IrTaP3O12 (P1) / r²SCAN shifted to the HSE06 gap / refractive index at 589 nm at 34° to the c axis 1.41 / refractive index at 589 nm at 58° to the c axis 1.49 / n(589 nm) at 23° from the a axis 1.61
NiTa2O6 (Pbcn) / r²SCAN+U shifted to the HSE06 gap / index of refraction along a at a wavelength of 589 nm 2.21 / refractive index along the b axis at 589 nm 2.17 / real part of the refractive index for E ∥ c at 589 nm 2.23
Rh5RbS8 (C2/m) / r²SCAN shifted to the HSE06 gap / refractive index at 589 nm at 27° to the c axis 4.30 / n(589 nm) at 43° from the a axis 4.67 / refractive index along the b axis at 589 nm 5.51
PtHoF7 (P2_1/c) / r²SCAN shifted to the HSE06 gap / refractive index along the b axis at 589 nm 1.64 / refractive index n for 589 nm light polarised almost normal to the a–b plane 1.64 / n(589 nm) at 9° from the a axis 1.65
Sb2TeI (R-3m) / r²SCAN+rVV10 shifted to the HSE06 gap / n(E ⊥ c) at 589 nm 4.48 / real part of the refractive index for E ∥ c at 589 nm 3.97
C11H11ClNO5Re (Pc) / r²SCAN+rVV10 shifted to the HSE06 gap / n(589 nm) at 15° from the a axis 1.83 / refractive index along the b axis at 589 nm 1.89 / refractive index at 589 nm at 29° to the c axis 1.95
C28H16Cu2F8N2O10 (P-1) / r²SCAN+rVV10 shifted to the HSE06 gap / n(589 nm) at 19° from the a axis 1.52 / refractive index at 589 nm at 58° to the c axis 1.79 / n (λ = 589 nm, E at 37° to b) 1.83
KNiBr3 (P63/mmc) / r²SCAN+U+rVV10 shifted to the HSE06 gap / n(E ⊥ c) at 589 nm 1.93 / real part of the refractive index for E ∥ c at 589 nm 1.95